compound, method, electron barrier from the first layer into the second [eV], hole barrier from the first layer into the second [eV], calculated first layer's gap [eV], calculated second layer's gap [eV]
"Zn₀.₇₅Cd₀.₂₅Se₀.₆₂₅Te₀.₃₇₅/Hg₀.₃₇₅Zn₀.₆₂₅Se₀.₄₃₇₅Te₀.₅₆₂₅ heterojunction, strained to CdS₀.₅₆₂₅Te₀.₄₃₇₅ (001)", HSE06 + SOC, -0.387, -0.198, 1.426, 0.841
"GaSb₀.₈₁₂₅As₀.₁₈₇₅/AlAs heterojunction, strained to In₀.₃₄Al₀.₆₆As (001)", HSE06 + SOC, -0.211, 1.29, 0.683, 1.76